| formula | space group | functional | remark | result |
|---|---|---|---|---|
| B1 Fe2 Ni1 | I-4, tetragonal | PBEsol | - | cell volume V 292.4 Å³; number of atoms in the cell 32; volume per atom 9.137 Å³ |
| As1 Eu2 Ir2 P1 | Pmc2<sub>1</sub>, orthorhombic | r2SCAN | - | cell volume V 250.4 Å³; number of formula units Z 2 |
| B1 Ca1 O3 Sb1 Sr2 | P6<sub>3</sub>/mmc, hexagonal | r2SCAN | - | cell volume V (Z = 2) 323.0 Å³ |
| In2 Mg1 Y3 | Cmmm, orthorhombic | r2SCAN | - | cell volume V (Z = 2) 320.0 Å³; volume per atom 26.67 Å³ |
| Ca1 Cl1 P1 Sr1 | P3m1, trigonal | LDA | - | cell volume V (Z = 1) 115.9 Å³ |
| F1 Fe1 O4 Se1 | P-1, triclinic | r2SCAN+U | - | cell volume V (Z = 2) 186.3 Å³ |
| Al1 Co8 Nb1 Ti2 | Fmmm, orthorhombic | PBEsol | - | cell volume V 1107 Å³; number of atoms in the cell 96 |
| B4Ge | R-3m | PET-OMat-S (machine-learned potential) | - | cell volume V (hexagonal axes) 431.2 Å³; number of atoms in the cell 45; volume per atom 9.581 Å³ |
| Cu3 Ni2 | C2/m, monoclinic | r2SCAN | - | cell volume V (Z = 2) 110.0 Å³; volume per atom 11.00 Å³ |
| Ge2 Si3 | Imma, orthorhombic | MACE-MPA-0 (machine-learned potential) | - | cell volume V 428.5 Å³; number of formula units Z 4; volume per atom 21.43 Å³ |
| Al2 Cr1 Fe2 Ir2 Ti1 | P-4m2, tetragonal | WC | not the ground state | cell volume V (Z = 1) 102.3 Å³; volume per atom 12.79 Å³ |
| Ag2 As2 La1 | P-3m1, trigonal | OFR2 | - | cell volume V (5 atoms) 113.0 Å³; volume per atom 22.59 Å³ |
| Sr6CoAl2Ta3O18 | Immm | r2SCAN+rVV10 | - | cell volume V 700.2 Å³; number of atoms in the cell 60; volume per atom 11.67 Å³ |
| Mg1 Se1 Sn1 Te1 | P6<sub>3</sub>mc, hexagonal | SG4 | - | cell volume V (Z = 2) 241.2 Å³; volume per atom 30.15 Å³ |
| Al1 B1 Cu2 S4 | Pmn2<sub>1</sub>, orthorhombic | r2SCAN | - | cell volume V 258.2 Å³; number of formula units Z 2; volume per atom 16.14 Å³ |
| double perovskite Sr<sub>2</sub>CoNbO<sub>6</sub> | Fm-3m, cubic | PET-OMAD-S (machine-learned potential) | - | cell volume V (Z = 4) 459.8 Å³ |
| Al1 In1 P1 Sb1 | P3m1, trigonal | PET-OMAD-S (machine-learned potential) | - | cell volume V 108.5 Å³; number of atoms in the cell 4 |
| Cd11 In1 P1 Te15 Zn4 | Cm, monoclinic | HSEsol | - | cell volume V (Z = 2) 2036 Å³; volume per atom 31.82 Å³ |
| C<sub>8</sub>H<sub>8</sub>O<sub>2</sub>Se<sub>2</sub> | P-1, triclinic | r2SCAN+D3(BJ) | - | cell volume V (20 atoms) 215.0 Å³; volume per atom 10.75 Å³ |
| Ba7 Ge3 N2 | Cmmm, orthorhombic | r2SCAN | - | cell volume V (Z = 2) 758.2 Å³; volume per atom 31.59 Å³ |
| Ag1 Ni2 Sn1 | F-43m, cubic | RPBE | - | cell volume V (16 atoms) 248.1 Å³; volume per atom 15.50 Å³ |
| Cu1 Pt2 Zn1 | Pmmm, orthorhombic | r2SCAN+SOC | - | cell volume V 55.08 Å³; number of formula units Z 1 |
| weissbergite (thallium antimony sulfide) | P-1, triclinic | RPBE | - | cell volume V (Z = 4) 624.8 Å³ |
| S1 Se1 Zn2 | R3m, rhombohedral | r2SCAN | doubtful: the cell may not be fully relaxed | cell volume V (hexagonal axes, 12 atoms) 215.2 Å³ |
| InGaAsSb | P3m1 | PET-MAD-S 1.6 (machine-learned potential) | - | cell volume V 115.2 Å³; number of formula units Z 1 |
| Cu2 Ga3 Zr1 | Cmmm, orthorhombic | r2SCAN | - | cell volume V (Z = 2) 182.4 Å³ |
| Ir1 O4 P1 | I4<sub>1</sub>md, tetragonal | MACE-MPA-0 (machine-learned potential) | - | cell volume V (24 atoms) 234.1 Å³; volume per atom 9.754 Å³ |
| Ag1 Mg6 Pd2 | P-3m1, trigonal | r2SCAN | - | cell volume V 161.6 Å³; number of formula units Z 1 |
| Mn9 O13 Zn2 | P-1, triclinic | r2SCAN+U | - | cell volume V 278.2 Å³; number of formula units Z 1 |
| Ca4 Cl16 Cs5 Rb3 | Pmc2<sub>1</sub>, orthorhombic | r2SCAN+rVV10 | - | cell volume V (56 atoms) 1897 Å³; volume per atom 33.87 Å³ |
| Al2 Se2 Te1 | I4<sub>1</sub>md, tetragonal | rev-vdW-DF2 | - | cell volume V (Z = 4) 565.4 Å³; volume per atom 28.27 Å³ |
| La6FeCoC8 | P-1 | PBEsol | - | cell volume V 262.5 Å³; number of atoms in the cell 16; volume per atom 16.41 Å³ |